DFT results

r2SCAN meta-GGA predicts that Y3MgN [#65] has an E_above_hull of 27 meV/atom, a crystal binding energy relative to isolated atoms of 4.57 eV per atom, a DOS at the Fermi level of 0.62 per eV per atom, an unrenormalized Sommerfeld coefficient γ_0 of 7.30 mJ/(mol K²) and a theoretical density of 4.31 g/cm3.

PBEsol+DMFT gives TiTaRuAl5 [P4/mmm] a γ_el of 14.456 mJ/(mol K²).

r2SCAN meta-GGA gives LaIrSn5 [#123] an E_above_hull of 112 meV/atom, a crystal binding energy relative to isolated atoms of 4.28 eV per atom, a DOS at the Fermi level of 0.51 per eV per atom, an unrenormalized Sommerfeld coefficient γ_0 of 8.47 mJ/(mol K²), a theoretical density of 8.83 g/cm3 and a formation energy with SOC of -0.362 eV per atom.

DFT (PBEsol) gives YZrB4 [P6/mmm] a S_298.15 of 79.86 J/(mol K).

PBEsol+DMFT gives CsCl-type RhIn [#221] a γ_el of 4.508 mJ/(mol K²).

PBEsol+DMFT predicts that RuI3 [#193] (+1.5% [0001]/[1-100] shear strain) has a γ_el of 14.632 mJ/(mol K²).

r2SCAN meta-GGA predicts that ScMg3Pt3 [#65] has an E_above_hull of 93 meV/atom, a crystal binding energy relative to isolated atoms of 4.62 eV per atom, a DOS at the Fermi level of 0.35 per eV per atom, an unrenormalized Sommerfeld coefficient γ_0 of 5.81 mJ/(mol K²), a theoretical density of 9.17 g/cm3 and a formation energy with SOC of -0.848 eV per atom.

r2SCAN meta-GGA predicts that Mg2B24C [#118] has a C_v(50 K) of 8 J/(mol K), a C_v(100 K) of 38 J/(mol K), a C_v(200 K) of 165 J/(mol K), a C_v(298 K) of 305 J/(mol K), a C_v(600 K) of 532 J/(mol K) and a C_v(1000 K) of 616 J/(mol K).

r²SCAN+rVV10 gives non-crystalline gallium-germanium-selenium (15 at.% Ga, 25 at.% Ge and 60 at.% Se) (remark: a learned potential made the glass) a S_vib at T = 300 K of 4.70 k_B per atom and an E_ZPE of 27.8 meV/atom.

r2SCAN meta-GGA gives Y2Mn2B2C [#12] an E_above_hull of 67 meV/atom, a crystal binding energy relative to isolated atoms of 5.35 eV per atom, a DOS at the Fermi level of 0.44 per eV per atom, an unrenormalized Sommerfeld coefficient γ_0 of 7.28 mJ/(mol K²) and a theoretical density of 5.51 g/cm3.

r2SCAN meta-GGA predicts that Y4Pd2In5 [P2/m] has an E_above_hull of 67 meV/atom, a crystal binding energy relative to isolated atoms of 4.05 eV per atom, a DOS at the Fermi level of 0.57 per eV per atom, an unrenormalized Sommerfeld coefficient γ_0 of 14.9 mJ/(mol K²) and a theoretical density of 7.08 g/cm3.

r2SCAN meta-GGA gives Y5Zr4 [I4/mmm] an E_above_hull of 147 meV/atom, a crystal binding energy relative to isolated atoms of 4.67 eV per atom, a DOS at the Fermi level of 1.29 per eV per atom, an unrenormalized Sommerfeld coefficient γ_0 of 27.36 mJ/(mol K²) and a theoretical density of 5.28 g/cm3.